formula  space group  theory  result
Sr5Ti5O13  #2  r2SCAN+U  splitting between the top valence band and the next same-spin band 0.41 eV
MgSc2In  C2/m  HSE06 hybrid DFT  mean atomic volume 23 Å^3/atom